Computed values

At the r2SCAN+U level, Ba1 Bi3 Fe3 O12 Ti1 (space group R3) shows a heat capacity C_v at 50 K of 82 J/(mol K), a heat capacity C_v at 100 K of 186 J/(mol K), a heat capacity C_v at 200 K of 336 J/(mol K), a heat capacity C_v at 298 K of 406 J/(mol K), a heat capacity C_v at 600 K of 472 J/(mol K) and a heat capacity C_v at 1000 K of 488 J/(mol K).

At the DFT-r2SCAN level, titanite-type NaTiO(PO4) shows a heat capacity C_v at 50 K of 17.6 J/(mol K), a heat capacity C_v at 100 K of 53.6 J/(mol K), a heat capacity C_v at 200 K of 106.4 J/(mol K), a heat capacity C_v at 298 K of 136.8 J/(mol K), a heat capacity C_v at 600 K of 176.0 J/(mol K) and a heat capacity C_v at 1000 K of 190.4 J/(mol K).

According to DFT-r2SCAN, Mg1 Ni2 P1 (space group Pnma) has a heat capacity C_v at 50 K of 14.8 J/(mol K), a heat capacity C_v at 100 K of 46.0 J/(mol K), a heat capacity C_v at 200 K of 78.0 J/(mol K), a heat capacity C_v at 298 K of 88.8 J/(mol K), a heat capacity C_v at 600 K of 96.8 J/(mol K) and a heat capacity C_v at 1000 K of 98.8 J/(mol K).

At the DFT-r2SCAN level, In6 O12 Te1 (space group R-3) shows a heat capacity C_v at 50 K of 63 J/(mol K), a heat capacity C_v at 100 K of 158 J/(mol K), a heat capacity C_v at 200 K of 294 J/(mol K), a heat capacity C_v at 298 K of 367 J/(mol K), a heat capacity C_v at 600 K of 441 J/(mol K) and a heat capacity C_v at 1000 K of 462 J/(mol K).

At the r2SCAN+U level, Ba1 O9 V4 (space group P2/c) shows a heat capacity C_v at 50 K of 38 J/(mol K), a heat capacity C_v at 100 K of 101 J/(mol K), a heat capacity C_v at 200 K of 202 J/(mol K), a heat capacity C_v at 298 K of 259 J/(mol K), a heat capacity C_v at 600 K of 319 J/(mol K) and a heat capacity C_v at 1000 K of 337 J/(mol K).

According to r2SCAN+U, LaCoIrO6 (space group P312) has a heat capacity C_v at 50 K of 29.7 J/(mol K), a heat capacity C_v at 100 K of 67.5 J/(mol K), a heat capacity C_v at 200 K of 130.5 J/(mol K), a heat capacity C_v at 298 K of 168.3 J/(mol K), a heat capacity C_v at 600 K of 207.0 J/(mol K) and a heat capacity C_v at 1000 K of 217.8 J/(mol K).

According to DFT-r2SCAN, C15 TaV2 (space group Fd-3m) has a heat capacity C_v at 50 K of 15.9 J/(mol K), a heat capacity C_v at 100 K of 42.9 J/(mol K), a heat capacity C_v at 200 K of 63.6 J/(mol K), a heat capacity C_v at 298 K of 69.3 J/(mol K), a heat capacity C_v at 600 K of 73.5 J/(mol K) and a heat capacity C_v at 1000 K of 74.4 J/(mol K).

According to DFT-r2SCAN, Ba2 Cu3 O5 (space group Cmmm) has a heat capacity C_v at 50 K of 46 J/(mol K), a heat capacity C_v at 100 K of 114 J/(mol K), a heat capacity C_v at 200 K of 185 J/(mol K), a heat capacity C_v at 298 K of 214 J/(mol K), a heat capacity C_v at 600 K of 239 J/(mol K) and a heat capacity C_v at 1000 K of 246 J/(mol K).

At the DFT-r2SCAN level, thulium pentaphosphide (TmP5) (space group P2_1/m) shows a heat capacity C_v at 50 K of 25.8 J/(mol K), a heat capacity C_v at 100 K of 63.0 J/(mol K), a heat capacity C_v at 200 K of 107.4 J/(mol K), a heat capacity C_v at 298 K of 126.6 J/(mol K), a heat capacity C_v at 600 K of 143.4 J/(mol K) and a heat capacity C_v at 1000 K of 147.0 J/(mol K).

According to r2SCAN+rVV10, Bi4 S1 Te5 (space group Cm) has a heat capacity C_v at 50 K of 149 J/(mol K), a heat capacity C_v at 100 K of 213 J/(mol K), a heat capacity C_v at 200 K of 239 J/(mol K), a heat capacity C_v at 298 K of 245 J/(mol K), a heat capacity C_v at 600 K of 248 J/(mol K) and a heat capacity C_v at 1000 K of 249 J/(mol K).

According to r2SCAN+rVV10, Hf1 La3 Sb5 (space group P6_3/mcm) has a heat capacity C_v at 50 K of 110.7 J/(mol K), a heat capacity C_v at 100 K of 182.7 J/(mol K), a heat capacity C_v at 200 K of 212.4 J/(mol K), a heat capacity C_v at 298 K of 218.7 J/(mol K), a heat capacity C_v at 600 K of 223.2 J/(mol K) and a heat capacity C_v at 1000 K of 224.1 J/(mol K).

At the r2SCAN+rVV10 level, As2 In2 O1 Rb2 (space group C2/m) shows a heat capacity C_v at 50 K of 77.0 J/(mol K), a heat capacity C_v at 100 K of 128.1 J/(mol K), a heat capacity C_v at 200 K of 156.8 J/(mol K), a heat capacity C_v at 298 K of 165.2 J/(mol K), a heat capacity C_v at 600 K of 172.2 J/(mol K) and a heat capacity C_v at 1000 K of 173.6 J/(mol K).

At the DFT-r2SCAN level, Al1 Cr1 Ga2 S6 (space group C2/c) shows a heat capacity C_v at 50 K of 41 J/(mol K), a heat capacity C_v at 100 K of 109 J/(mol K), a heat capacity C_v at 200 K of 189 J/(mol K), a heat capacity C_v at 298 K of 218 J/(mol K), a heat capacity C_v at 600 K of 241 J/(mol K) and a heat capacity C_v at 1000 K of 246 J/(mol K).

According to r2SCAN+U, Co6 O11 Sr1 (space group P6_3/mmc) has a heat capacity C_v at 50 K of 27 J/(mol K), a heat capacity C_v at 100 K of 94 J/(mol K), a heat capacity C_v at 200 K of 229 J/(mol K), a heat capacity C_v at 298 K of 313 J/(mol K), a heat capacity C_v at 600 K of 407 J/(mol K) and a heat capacity C_v at 1000 K of 432 J/(mol K).

At the r2SCAN+U level, Cl3 Fe1 K1 (space group Pnma) shows a heat capacity C_v at 50 K of 42.0 J/(mol K), a heat capacity C_v at 100 K of 85.5 J/(mol K), a heat capacity C_v at 200 K of 112.0 J/(mol K), a heat capacity C_v at 298 K of 118.5 J/(mol K), a heat capacity C_v at 600 K of 123.0 J/(mol K) and a heat capacity C_v at 1000 K of 124.0 J/(mol K).

At the DFT-r2SCAN level, Cu[B(OH)4]Cl (space group P4/n) shows a heat capacity C_v at 50 K of 25 J/(mol K), a heat capacity C_v at 100 K of 60 J/(mol K), a heat capacity C_v at 200 K of 109 J/(mol K), a heat capacity C_v at 298 K of 145 J/(mol K), a heat capacity C_v at 600 K of 201 J/(mol K) and a heat capacity C_v at 1000 K of 230 J/(mol K).